Simulation summary

Within DFT-r2SCAN, orthorhombic CaPd₅As₂ [Immm, orthorhombic] is found to have a superconducting temperature at other mu star (0.10) of 6.9 K and a superconducting temperature at other mu star (0.16) of 4.4 K.
Within DFT-r2SCAN, cubic Y₃GaN [Pm3̄m, cubic] is found to have a superconducting temperature at other mu star (0.10) of 0.00 K and a superconducting temperature at other mu star (0.16) of 0.00 K.
cubic Sr₃Ta₄O₁₂ [Im3̄, cubic] was studied in PBEsol+SOC, where its superconducting temperature at other mu star (0.10) equals 0.00 K and its superconducting temperature at other mu star (0.16) equals 0.00 K.
orthorhombic Y₂HfN₃ [Immm, orthorhombic] was studied in DFT-r2SCAN, where its superconducting temperature at other mu star (0.10) equals 1.4 K and its superconducting temperature at other mu star (0.16) equals 0.18 K.
rhombohedral Rh₄AlSi₃ [R3, rhombohedral] was studied in DFT-r2SCAN, where its superconducting temperature at other mu star (0.10) equals 7.7 K and its superconducting temperature at other mu star (0.16) equals 4.1 K.
monoclinic Ca₂Pt₂Ga [C2/c, monoclinic] was studied in DFT-r2SCAN, where its superconducting temperature at other mu star (0.10) equals 0.00 K and its superconducting temperature at other mu star (0.16) equals 0.00 K.
Within DFT-r2SCAN, hexagonal Ta₄AlC₃ [P6₃/mmc, hexagonal] is found to have a superconducting temperature at other mu star (0.10) of 4.2 K and a superconducting temperature at other mu star (0.16) of 1.6 K.
Within DFT-r2SCAN, orthorhombic Ca₂NiPdZn [Imm2, orthorhombic] is found to have a superconducting temperature at other mu star (0.10) of 0.00 K and a superconducting temperature at other mu star (0.16) of 0.00 K.
Within DFT-r2SCAN, Sc3As2Te [I4/mmm] is found to have a superconducting temperature at other mu star (0.10) of 0.00 K and a superconducting temperature at other mu star (0.16) of 0.00 K.
Within DFT-PBEsol, orthorhombic Ba₄Nb₁₄O₂₃ [Cmmm, orthorhombic] is found to have a superconducting temperature at other mu star (0.10) of 0.30 K and a superconducting temperature at other mu star (0.16) of 0.00 K.
Within DFT-r2SCAN, YPt2B2C [I4/mmm] is found to have a superconducting temperature at other mu star (0.10) of 23 K and a superconducting temperature at other mu star (0.16) of 16 K.
Within DFT-r2SCAN, cubic Cu₇Ge [Fm3̄m, cubic] is found to have a superconducting temperature at other mu star (0.10) of 0.00 K and a superconducting temperature at other mu star (0.16) of 0.00 K.
Within PBEsol+SOC, orthorhombic SrSn [Cmcm, orthorhombic] is found to have a superconducting temperature at other mu star (0.10) of 0.00 K and a superconducting temperature at other mu star (0.16) of 0.00 K.
rhombohedral Li₅Tl₂ [R3̄m, rhombohedral] was studied in PBEsol+SOC, where its superconducting temperature at other mu star (0.10) equals 1.5 K and its superconducting temperature at other mu star (0.16) equals 0.55 K.
Within PBEsol+SOC, orthorhombic BaPt₂Al₅ [Immm, orthorhombic] is found to have a superconducting temperature at other mu star (0.10) of 0.70 K and a superconducting temperature at other mu star (0.16) of 0.10 K.
orthorhombic AgSe₂ [Pnnm, orthorhombic] was studied in DFT-r2SCAN, where its superconducting temperature at other mu star (0.10) equals 1.7 K and its superconducting temperature at other mu star (0.16) equals 0.63 K.
monoclinic Ca₂Ni₂Zn₃ [C2/m, monoclinic] was studied in DFT-r2SCAN, where its superconducting temperature at other mu star (0.10) equals 0.16 K and its superconducting temperature at other mu star (0.16) equals 0.00 K.
Within DFT-r2SCAN, tetragonal TaNbC₂ [P4/mmm, tetragonal] is found to have a superconducting temperature at other mu star (0.10) of 17 K and a superconducting temperature at other mu star (0.16) of 11 K.
ε-ZrH₂ [I4/mmm, tetragonal] was studied in DFT-r2SCAN, where its superconducting temperature at other mu star (0.10) equals 0.00 K and its superconducting temperature at other mu star (0.16) equals 0.00 K.
orthorhombic TiW₃ [Immm, orthorhombic] was studied in PBEsol+SOC, where its superconducting temperature at other mu star (0.10) equals 0.30 K and its superconducting temperature at other mu star (0.16) equals 0.00 K.
Within PBEsol+SOC, full-Heusler ScPd₂Sn is found to have a superconducting temperature at other mu star (0.10) of 3.3 K and a superconducting temperature at other mu star (0.16) of 1.9 K.
tetragonal ZrNiP₂ [P4/nmm, tetragonal] was studied in DFT-r2SCAN, where its superconducting temperature at other mu star (0.10) equals 0.23 K and its superconducting temperature at other mu star (0.16) equals 0.00 K.
cubic NiCu₇ [Fm3̄m, cubic] was studied in DFT-r2SCAN, where its superconducting temperature at other mu star (0.10) equals 0.00 K and its superconducting temperature at other mu star (0.16) equals 0.00 K.